tetragonal CoAlGe (space group No. 129); r²SCAN; energy above hull (E_hull): 95 meV atom⁻¹; cohesive energy Ec: 4.33 eV/atom; density of states at the Fermi energy: 0.31 per eV per atom; unrenormalized Sommerfeld coefficient γ0: 2.19 mJ/(mol K²); crystal density: 6.24 g/cm^3
hexagonal LaPdP (space group No. 194); r²SCAN; energy above hull (E_hull): 0.0 meV atom⁻¹; cohesive energy Ec: 5.25 eV/atom; density of states at the Fermi energy: 0.16 per eV per atom; unrenormalized Sommerfeld coefficient γ0: 1.14 mJ/(mol K²); crystal density: 7.23 g/cm^3
SrCu (space group Pnma); r²SCAN; energy above hull (E_hull): 40 meV atom⁻¹; cohesive energy Ec: 2.88 eV/atom; density of states at the Fermi energy: 0.54 per eV per atom; unrenormalized Sommerfeld coefficient γ0: 2.52 mJ/(mol K²); crystal density: 4.44 g/cm^3
La2Ni4AuAs3 (space group P-4m2); r²SCAN; energy above hull (E_hull): 52 meV atom⁻¹; cohesive energy Ec: 4.65 eV/atom; density of states at the Fermi energy: 0.48 per eV per atom; unrenormalized Sommerfeld coefficient γ0: 11.3 mJ/(mol K²); crystal density: 8.93 g/cm^3; formation enthalpy with spin-orbit coupling: -0.804 eV/atom
Mg8Ni4B (space group Fd-3m); r²SCAN; energy above hull (E_hull): 0.0 meV atom⁻¹; cohesive energy Ec: 3.13 eV/atom; density of states at the Fermi energy: 0.29 per eV per atom; unrenormalized Sommerfeld coefficient γ0: 9.0 mJ/(mol K²); crystal density: 3.50 g/cm^3
Rh6SnSb (space group Fm-3m); r²SCAN; energy above hull (E_hull): 33 meV atom⁻¹; cohesive energy Ec: 5.06 eV/atom; density of states at the Fermi energy: 0.81 per eV per atom; unrenormalized Sommerfeld coefficient γ0: 15.20 mJ/(mol K²); crystal density: 11.78 g/cm^3; formation enthalpy with spin-orbit coupling: -0.246 eV/atom
cubic ScHfFeRu (space group No. 216); r²SCAN; energy above hull (E_hull): 154 meV atom⁻¹; cohesive energy Ec: 5.69 eV/atom; density of states at the Fermi energy: 0.64 per eV per atom; unrenormalized Sommerfeld coefficient γ0: 6.04 mJ/(mol K²); crystal density: 9.88 g/cm^3; formation enthalpy with spin-orbit coupling: -0.357 eV/atom
orthorhombic La2CuAu (space group No. 38); r²SCAN; energy above hull (E_hull): 19 meV atom⁻¹; cohesive energy Ec: 4.31 eV/atom; density of states at the Fermi energy: 0.63 per eV per atom; unrenormalized Sommerfeld coefficient γ0: 6.00 mJ/(mol K²); crystal density: 8.41 g/cm^3; formation enthalpy with spin-orbit coupling: -0.535 eV/atom
tetragonal CoCrRuO6 (space group No. 102); r2SCAN+U; energy above hull (E_hull): 53 meV atom⁻¹; density of states at the Fermi energy: 0.16 per eV per atom; unrenormalized Sommerfeld coefficient γ0: 3.33 mJ/(mol K²); crystal density: 5.96 g/cm^3
HoCrB4 (space group Pbam); r²SCAN; energy above hull (E_hull): 0.0 meV atom⁻¹; density of states at the Fermi energy: 0.04 per eV per atom; unrenormalized Sommerfeld coefficient γ0: 0.54 mJ/(mol K²); crystal density: 7.42 g/cm^3; net moment of the non-4f electrons: 0.00 μB per formula unit
monoclinic Ba4In3 (space group No. 15); r²SCAN; energy above hull (E_hull): 89 meV atom⁻¹; cohesive energy Ec: 2.62 eV/atom; density of states at the Fermi energy: 0.84 per eV per atom; unrenormalized Sommerfeld coefficient γ0: 13.93 mJ/(mol K²); crystal density: 5.25 g/cm^3
hexagonal TaMnSi (space group No. 189); r²SCAN; energy above hull (E_hull): 24 meV atom⁻¹; cohesive energy Ec: 5.84 eV/atom; density of states at the Fermi energy: 0.50 per eV per atom; unrenormalized Sommerfeld coefficient γ0: 3.54 mJ/(mol K²); crystal density: 10.4 g/cm^3; formation enthalpy with spin-orbit coupling: -0.556 eV/atom
Pd2CuAl4 (space group P4/mmm); r²SCAN; energy above hull (E_hull): 39 meV atom⁻¹; cohesive energy Ec: 4.38 eV/atom; density of states at the Fermi energy: 0.28 per eV per atom; unrenormalized Sommerfeld coefficient γ0: 4.62 mJ/(mol K²); crystal density: 6.03 g/cm^3
trigonal SrCaMg2Sn2 (space group No. 164); r²SCAN; energy above hull (E_hull): 51 meV atom⁻¹; cohesive energy Ec: 2.91 eV/atom; density of states at the Fermi energy: 0.13 per eV per atom; unrenormalized Sommerfeld coefficient γ0: 1.80 mJ/(mol K²); crystal density: 4.03 g/cm^3; formation enthalpy with spin-orbit coupling: -0.609 eV/atom
V6Rh5Pd (space group Pm); r²SCAN; energy above hull (E_hull): 31 meV atom⁻¹; cohesive energy Ec: 5.33 eV/atom; density of states at the Fermi energy: 0.54 per eV per atom; unrenormalized Sommerfeld coefficient γ0: 15.1 mJ/(mol K²); crystal density: 9.44 g/cm^3
orthorhombic Y3Au4Zn4 (space group No. 71); r²SCAN; energy above hull (E_hull): 19 meV atom⁻¹; cohesive energy Ec: 3.57 eV/atom; density of states at the Fermi energy: 0.49 per eV per atom; unrenormalized Sommerfeld coefficient γ0: 12.8 mJ/(mol K²); crystal density: 9.91 g/cm^3; formation enthalpy with spin-orbit coupling: -0.696 eV/atom
orthorhombic Y2PdZn3 (space group No. 25); r²SCAN; energy above hull (E_hull): 34 meV atom⁻¹; cohesive energy Ec: 3.37 eV/atom; density of states at the Fermi energy: 0.59 per eV per atom; unrenormalized Sommerfeld coefficient γ0: 8.34 mJ/(mol K²); crystal density: 6.64 g/cm^3
orthorhombic Ba2CaAl2Ge2 (space group No. 71); r²SCAN; energy above hull (E_hull): 33 meV atom⁻¹; cohesive energy Ec: 3.58 eV/atom; density of states at the Fermi energy: 0.30 per eV per atom; unrenormalized Sommerfeld coefficient γ0: 4.90 mJ/(mol K²); crystal density: 4.11 g/cm^3
La2PdAl (space group P4/mmm); r²SCAN; energy above hull (E_hull): 99 meV atom⁻¹; cohesive energy Ec: 4.44 eV/atom; density of states at the Fermi energy: 0.49 per eV per atom; unrenormalized Sommerfeld coefficient γ0: 4.64 mJ/(mol K²); crystal density: 6.51 g/cm^3
cubic AgZn4Ga (space group No. 216); r²SCAN; energy above hull (E_hull): 97 meV atom⁻¹; cohesive energy Ec: 1.86 eV/atom; density of states at the Fermi energy: 0.24 per eV per atom; unrenormalized Sommerfeld coefficient γ0: 3.36 mJ/(mol K²); crystal density: 7.83 g/cm^3
SrCuBi2 (space group P4/nmm); r2SCAN+rVV10; energy above hull (E_hull): 86 meV atom⁻¹; cohesive energy Ec: 3.25 eV/atom; density of states at the Fermi energy: 0.44 per eV per atom; unrenormalized Sommerfeld coefficient γ0: 4.16 mJ/(mol K²); crystal density: 8.56 g/cm^3; formation enthalpy with spin-orbit coupling: -0.472 eV/atom
monoclinic MgPt4P6 (space group No. 15); r²SCAN; energy above hull (E_hull): 35 meV atom⁻¹; cohesive energy Ec: 4.85 eV/atom; density of states at the Fermi energy: 0.08 per eV per atom; unrenormalized Sommerfeld coefficient γ0: 2.1 mJ/(mol K²); crystal density: 8.94 g/cm^3; formation enthalpy with spin-orbit coupling: -0.769 eV/atom
hexagonal ZrFe6P4 (space group No. 187); r²SCAN; energy above hull (E_hull): 45 meV atom⁻¹; cohesive energy Ec: 4.82 eV/atom; density of states at the Fermi energy: 0.17 per eV per atom; unrenormalized Sommerfeld coefficient γ0: 4.4 mJ/(mol K²); crystal density: 6.97 g/cm^3
monoclinic Zr2Nb2C3 (space group No. 12); r²SCAN; energy above hull (E_hull): 0.0 meV atom⁻¹; cohesive energy Ec: 7.56 eV/atom; density of states at the Fermi energy: 0.30 per eV per atom; unrenormalized Sommerfeld coefficient γ0: 4.90 mJ/(mol K²); crystal density: 6.95 g/cm^3